Computed values

TiSnO4 (Cmmm)
functional: AMSET without the carriers' screening of phonons (r²SCAN's bands fitted to HSE06's, with spin-orbit coupling)
Fröhlich scattering fraction for holes in the impurity-free crystal at 900 K: 100 %
ratio of the maximum p-type power factor along the best axis to the worst-axis power factor at the same carrier concentration (AMSET, 900 K): 1.3
AMSET best-axis power factor S²σ at optimal hole doping at 900 K: 2.3 μW/(cm K²)
AMSET electrical conductivity at 900 K for a hole concentration of 10¹⁹ cm⁻³: 2 S/cm
hole mobility at p = 10¹⁹ cm⁻³ and 900 K (AMSET): 1 cm2/V·s